Calculated properties

## orthorhombic BeBrF (Pnma, #62)
r2SCAN+rVV10 results
cell volume V: 222.8 Å³
number of formula units Z: 4
volume per atom: 18.57 Å³

## hexagonal DyCuGe (P6₃mc, #186)
B3LYP results
cell volume V (Z = 2): 118.1 Å³

## orthorhombic Pt₂AgZn (Pmm2, #25)
SevenNet-0 (machine-learned potential) results
cell volume V: 63.29 Å³
number of formula units Z: 1

## hexagonal KYPo₂ (P6₃/mmc, #194)
PET-MAD-S 1.6 (machine-learned potential) results
cell volume V (Z = 2): 300.7 Å³
volume per atom: 37.59 Å³

## monoclinic C₆H₃F₃ (C2/c, #15)
HSE06+D3 results
cell volume V (48 atoms): 530.7 Å³
volume per atom: 11.06 Å³

## Be3HgTe4 (P-43m)
GFN1-xTB (tight binding) results
cell volume V: 190.7 Å³
number of formula units Z: 1
volume per atom: 23.84 Å³

## InGa7Sb8 (F-43m)
r2SCAN+rVV10 results
cell volume V: 1869 Å³
number of formula units Z: 4

## Zr4NbCN4 (R3m)
r2SCAN results
cell volume V (hexagonal axes): 359.4 Å³
number of formula units Z: 3
volume per atom: 11.98 Å³

## NbOsO4 (Cmmm)
MACE-MPA-0 (machine-learned potential) results
cell volume V: 139.7 Å³
number of atoms in the cell: 12
volume per atom: 11.64 Å³

## monoclinic Bi₄SiGeO₁₀ (Cm, #8)
PBEsol results
cell volume V (32 atoms): 452.3 Å³
volume per atom: 14.13 Å³

## monoclinic GeSi₃O₈ (C2, #5)
PBE results
cell volume V: 365.2 Å³
number of formula units Z: 2
volume per atom: 15.22 Å³

## LiSmO2 (P21/c)
r2SCAN results
cell volume V: 188.8 Å³
number of atoms in the cell: 16
volume per atom: 11.80 Å³

## monoclinic MgHgZn₂Te₄ (Cm, #8)
PBE results
cell volume V: 519.8 Å³
number of formula units Z: 2

## monoclinic Ag₂In₂Bi (Cm, #8)
AM05 results
cell volume V: 227.0 Å³
number of atoms in the cell: 10
volume per atom: 22.70 Å³

## Ca2Ni6CuAg3 (Imm2)
r2SCAN results
cell volume V (24 atoms): 371.2 Å³

## rhombohedral RbTlI₂ (R3̄m, #166)
r2SCAN results
cell volume V (hexagonal axes, Z = 3): 567.0 Å³